First-principles data

hexagonal tungsten bronze-type AlF3, interstitial fluorine (F_i), optimal growth conditions for forming the defect / r²SCAN with HSE06 band edges / defect formation energy at the valence band maximum (q = +1): 1.33 eV / defect formation energy at the valence band maximum (q = 0): 1.88 eV / defect formation energy at the valence band maximum (q = -1): 7.66 eV
Sc1 Si1 Zr1 [P-62m, no. 189] / HSE / density of states N(E) averaged over approximately EF ± 0.4 eV: 0.767 states/eV per atom
O13 Pb4 Rh1 Sb3 [R3m, no. 160] / r²SCAN / in-plane electron effective mass m*ab: 0.33 m_e / electron effective mass along c: 0.30 m_e
Gd5 Lu3 O12 [I2_12_12_1, no. 24] / r²SCAN / mean Gd on-site force constant: 249 N/m / mean Lu on-site force constant: 228 N/m / mean O on-site force constant: 160 N/m
Sn5Bi [P6/mmm] / r²SCAN / density of states at the Fermi level: 0.43 per eV per atom
MgMo0.5W0.5O4 [P2/c, no. 13], random substitutional alloy / HSE / energy gap Eg from the VBM to the CB valley at k ≈ (0, 0.34, 0): 4.27 eV / energy gap Eg from the VBM to the CB valley at k ≈ (0.5, 0.44, 0): 4.44 eV / energy gap Eg from the VBM to the CB valley at k ≈ (0.26, 0.36, −0.25): 4.44 eV / energy gap Eg from the VBM to the CB valley at k ≈ (0.4, 0.29, 0.11): 4.48 eV / energy gap to the conduction band edge at the Γ point: 4.54 eV
Mg2 O3 Zn1 [Immm, no. 71] / r²SCAN / B0: 175 GPa
Bi1 F6 K1 [P4_2/mcm, no. 132] / r²SCAN shifted to the HSE06 gap / zero-frequency electronic refractive index: 1.47 / high-frequency relative permittivity: 2.16 / RI at 589 nm: 1.49 / double refraction at long wavelengths: 0.006 / Δn at 589 nm: 0.006 / νd: 46
Ag1 Ga1 S4 Zn2 [I-42m, no. 121] / r²SCAN+rVV10 / formation energy: -0.79 eV per atom
Nb4 S16 Ta3 Ti2 W1 [P-6m2, no. 187] / r²SCAN+rVV10 / cell volume per atom: 18.1 Å³ per atom
Ba1 N4 W1 Zr1 [P2_1/m, no. 11] / r²SCAN / modulus of the zirconium nuclear quadrupole coupling e²Qq/h: 39.7 MHz / highest Zr NQR frequency: 11.8 MHz / W-site Vzz: -32.8 ×10²¹ V/m² / tungsten electric field gradient (EFG) asymmetry parameter: 0.25
C2H9N5O7 [P-1, no. 2] / r²SCAN+rVV10 / elastic tensor component C45: 5.7 GPa / elastic tensor component C46: -2.9 GPa / elastic tensor component C56: 0.5 GPa